BaRuCoO5 (space group #15) was studied in r2SCAN meta-GGA (remark: doubtful), where its unit cell volume equals 436.6 Å³ and its number of atoms in the cell equals 32. Within DFT (PBE), farringtonite Mg3P2O8 (space group #14) is found to have a volume of the conventional unit cell of 328.1 Å³, a number of atoms in the cell of 26 and a volume per atom of 12.62 Å³. Within PBEsol+D3(BJ), CaMg2Sb2 (space group P-3m1) is found to have a cell volume of 132.5 Å³, a number of atoms in the cell of 5 and a volume per atom of 26.49 Å³. Co2B (space group I4/mcm) was studied in r²SCAN+rVV10, where its cell volume (Z = 4) equals 102.4 Å³ and its volume per atom equals 8.534 Å³. Y13Co2 (space group #12) was studied in r2SCAN meta-GGA, where its cell volume equals 904.5 Å³ and its number of atoms in the cell equals 30. Tl6SiGeF14 (space group #65) was studied in PET-MAD-S 1.6 (machine-learned potential), where its unit-cell volume (44 atoms) equals 736.9 Å³. Within r2SCAN meta-GGA, V11ReSi4 (space group #111) is found to have a conventional cell volume of 205.3 Å³ and a number of formula units Z of 1. Within DFT (PBEsol), CaLi4P2 (space group #166) is found to have a unit cell volume (hexagonal axes, 21 atoms) of 339.1 Å³ and a volume per atom of 16.15 Å³. cubic perovskite calcium titanium oxide was studied in MS2, where its cell volume V equals 57.66 Å³ and its number of formula units Z equals 1. Within r2SCAN meta-GGA, MoNi3 (space group #194) is found to have a volume of the unit cell of 92.83 Å³ and a number of formula units Z of 2. Within r2SCAN meta-GGA, Ac2Hf3O9 (space group Pmma) is found to have a volume of the conventional unit cell of 831.0 Å³, a number of formula units Z of 4 and a volume per atom of 14.84 Å³. Ta3Co16 (space group #176) was studied in r2SCAN meta-GGA, where its unit cell volume (Z = 2) equals 443.5 Å³.